DFT results

Ti(0001)/rhombohedral GeTe(11-20) interface by r2SCAN+rVV10 => shortest distance across 2.43 Å, interface dipole 0.54 eV
B4Mn3 in Immm, T = 300 K by r²SCAN => median free path (heat carriers) 190 nm, median speed (heat carriers) 4.8 km/s, median lifetime (heat carriers) 37 ps
Sc2NS in P63/mmc by r2SCAN, from the Fermi surface => mean plasma frequency 3.83 eV
InSc2Zn in P4/mmm by r²SCAN (remark: metallic, and in good metals electrons carry most of the heat) => bulk over shear modulus 1.75, longitudinal sound speed 4.98 km/s, transverse sound speed 2.83 km/s, mean sound speed 3.15 km/s, Debye temperature 344 K, minimum lattice thermal conductivity 0.80 W/(m K)
BaSiO3 in P212121, P on Si's site, in the growth that favours it most by r2SCAN with HSE06 band edges => formation energy with Fermi level in mid gap 0.29 eV
La2Mg4RhPt in Amm2 by r²SCAN => plasma frequency 3.24 eV, rms Fermi velocity 4.05 ×10⁵ m/s, resistivity times mean free path 20.2 ×10⁻¹⁶ Ω m², lowest plasma frequency 2.38 eV, highest plasma frequency 3.94 eV, resistivity times mean free path along best axis 13.9 ×10⁻¹⁶ Ω m²
La3Ru2Zn9 in Immm by r²SCAN => resistivity times mean free path along worst axis 21.8 ×10⁻¹⁶ Ω m²
pseudobrookite-type Ga2O5Ti, (001) facet by r²SCAN => surface energy 1.09 J/m2